First-principles data

orthorhombic Cs2MgCd2Te4 in Ibam, temperature: 300, mass of: Cd, mass: 200.6 | Boltzmann equation in PET-MAD, on a structure that the potential relaxed and DFT didn't, with Cd's mass set to 200.6 | direction-averaged lattice thermal conductivity κ_lat at room temperature from the phonon BTE with a machine learning potential and one element's atomic mass altered: 0.41 W/m·K | lattice thermal conductivity along the most conductive direction at room temperature from the Boltzmann transport equation (machine-learned potential, atomic mass of one element changed): 0.46 W/m·K | phonon thermal conductivity κph in the lowest-κ direction at room temperature, from the Boltzmann equation with an ML potential and a modified mass for one element: 0.33 W/m·K | lattice thermal conductivity anisotropy ratio κ_max/κ_min at room temperature (BTE, machine-learned potential, one element's mass changed): 1.38 | isotopically pure κ_lat at room temperature (orientational average, phonon BTE, machine-learned force field, mass substitution on one element): 0.42 W/m·K | average fractional linewidth Γ/ω at room temperature from the ML-potential phonon BTE with a fictitious mass for one atomic species: 4.42 %